Calculated properties

DFT (r2SCAN) gives the interchange of one Ba atom and one Sn atom in Ruddlesden–Popper Ba$_{3}$Sn$_{2}$O$_{7}$ (charge: 0) a site-exchange energy for two neighboring atoms of 6.70 eV. r2SCAN+rVV10 gives the interchange of one Hg atom and one Mg atom in MgHg$_{2}$Se$_{2}$S [No. 36] (charge: 0) a site-exchange energy for two neighboring atoms of 0.10 eV.